Computed values

We ran HSE06 on TiCoCuAl [F-43m] and found that its theoretical E_gap is 0.0 eV.